Computed values

Ga7AlSb8 [F-43m] was studied in r2SCAN, where its dE_g/dT at 300 K equals -0.33 meV/K, its band gap ZPR equals -45 meV, its band gap renormalization at 300 K equals -113 meV, its temperature-induced bandgap shift from 0 K to 300 K equals -68 meV and its average electronic contribution to the dielectric constant equals 14.40.